r²SCAN+SOC gives CoIr9Nb2 (space group P4/mmm) a μ_orb of Nb (spins ∥ c) of -0.004 μB, a μ_orb of Co (spins ∥ c) of 0.090 μB and an orbital magnetic moment of cobalt with spins along the a axis of 0.083 μB.

r²SCAN+U gives La2NiO6Pd (space group P2_1/c) a Pd–O nearest-neighbor distance of 2.01 Å, a Ni–O nearest-neighbor distance of 2.04 Å and a La–O nearest-neighbor distance of 2.40 Å.

In experiments on HgS (P3121), the formation enthalpy is -58.2 kJ/mol (298 K, red form). r²SCAN+D3(BJ)-ATM gives mercuric sulfide (space group P4_2/mnm) an enthalpy of formation of -0.23 eV per atom.

r²SCAN+rVV10 gives In6Sb2Zn (space group P-62m) a calculated energy band gap of 0.00 eV.